Crystal & Symmetry & Case & Functional & Result \\
\hline
VZn₂BiO₆ & P1̄ & vanadium on the zinc site, 2i site at (0.28, 0.39, 0.67) & r2SCAN with HSE06 band edges & (-/0) charge transition level above the VBM 3.34 eV; (-/0) charge transition level below the CBM 0.70 eV \\
Hf₃Sr₂O₈ & C2/m & Al_Hf center, 4h site at (0, 0.26, 0.5) & hybrid DFT (HSE06) & (+/2+) charge transition level above the VBM 0.60 eV; (+/2+) charge transition level below the CBM 5.35 eV; (-/+) charge transition level above the VBM 1.11 eV; (-/+) charge transition level below the CBM 4.85 eV \\
calcium magnesium pyrophosphate & P1̄ & F_O center, 2i site at (0.37, 0.1, 0.66) & hybrid DFT (HSE06) & (-/+) charge transition level above the VBM 4.70 eV; (-/+) charge transition level below the CBM 2.52 eV \\
GaZn₃AgS₅ & P1 & Al_Zn center, at (0.5, 0.34, 1.0), Wyckoff 1a & DD-RSH-CAM & (0/+) charge transition level above the VBM 3.47 eV; (0/+) charge transition level below the CBM 0.04 eV \\